r2SCAN gives yttrium manganese iridium oxide (Y2MnIrO6) (space group No. 14) a largest site-resolved magnetic moment of 3.24 μB, a magnetisation μ0M of 0.00 T and an E(lowest non-FM order) − E(FM) of -10 meV per magnetic atom. r2SCAN+U predicts that manganese chromium rhodium oxide (MnCrRh2O6) (space group No. 1) has a largest site-resolved magnetic moment of 3.47 μB and a magnetisation μ0M of 0.00 T. r2SCAN+U predicts that Ag3V2F14 (space group C2/m) has a largest site-resolved magnetic moment of 0.45 μB, a magnetisation μ0M of 0.00 T and an E(lowest non-FM order) − E(FM) of -5.8 meV per magnetic atom. r2SCAN predicts that copper nickel oxide (Cu4NiO5) (space group No. 12) has a largest site-resolved magnetic moment of 1.52 μB, a magnetisation μ0M of 0.00 T and an E(lowest non-FM order) − E(FM) of -124 meV per magnetic atom. PBE predicts that calcium ruthenium fluoride (CaRuF5) (space group No. 15) has a largest site-resolved magnetic moment of 0.61 μB, a magnetisation μ0M of 0.11 T, an abs((N_↑ − N_↓)/(N_↑ + N_↓)) at EF of 100 % and an E(lowest non-FM order) − E(FM) of 3 meV per magnetic atom. r2SCAN+U gives cobalt oxide (Co7O8) (space group No. 119) a largest site-resolved magnetic moment of 2.72 μB, a magnetisation μ0M of 0.44 T and an E(lowest non-FM order) − E(FM) of -109.6 meV per magnetic atom. r2SCAN predicts that Cs3Mn4P3Cl2 (space group No. 123) has a largest site-resolved magnetic moment of 3.78 μB, a magnetisation μ0M of 0.00 T and an E(lowest non-FM order) − E(FM) of -384 meV per magnetic atom. r2SCAN gives Sc3CoPd2Al3 (space group P-62m) a largest site-resolved magnetic moment of 1.08 μB, a magnetisation μ0M of 0.09 T, an abs((N_↑ − N_↓)/(N_↑ + N_↓)) at EF of 12 % and an E(lowest non-FM order) − E(FM) of 13 meV per magnetic atom. r2SCAN+U gives FeBPO4(OH)2 (space group No. 154) (remark: the magnetic order is undecided) a largest site-resolved magnetic moment of 3.51 μB and a magnetisation μ0M of 0.45 T. r2SCAN gives TlCr(SO4)2 (space group No. 147) (remark: the magnetic order is undecided) a largest site-resolved magnetic moment of 2.43 μB, a magnetisation μ0M of 0.21 T and an E(lowest non-FM order) − E(FM) of 0.0 meV per magnetic atom. r2SCAN predicts that K3MnO3Br (space group No. 176) has a largest site-resolved magnetic moment of 2.41 μB, a magnetisation μ0M of 0.00 T and an E(lowest non-FM order) − E(FM) of -162.7 meV per magnetic atom. r2SCAN predicts that V5IrSi2 (space group Pmmm) has a largest site-resolved magnetic moment of 0.43 μB, a magnetisation μ0M of 0.00 T, an abs((N_↑ − N_↓)/(N_↑ + N_↓)) at EF of 0.0 % and an E(lowest non-FM order) − E(FM) of -2 meV per magnetic atom.